Simulation summary

Formula	Space group	Method	Result
Ca2Pt7GaSi3	I-4m2	r2SCAN meta-GGA	Si 3p orbital occupancy per atom 3.0; occupied Si 3p band center relative to the Fermi level -4.12 eV
NaInTe	Cmcm	r2SCAN+rVV10 shifted to the HSE06 gap	long-wavelength refractive index 3.80; clamped-ion dielectric permittivity ε(∞) 14.4; index of refraction at 589 nm 2.77; birefringence in the long-wavelength limit 2.418; birefringence (λ = 589 nm) 1.809; optical absorption edge at 1 μm⁻¹ (direct transitions only) 0.46 eV